formula & symmetry & functional & result \\
\hline
LaAu4Al8Si & I4/mmm, tetragonal & r2SCAN & volume of the unit cell (56 atoms) 1048 Å³ \\
Mo2Se3Te & Pm & rVV10 & volume of the unit cell (6 atoms) 138.6 Å³; volume per atom 23.10 Å³ \\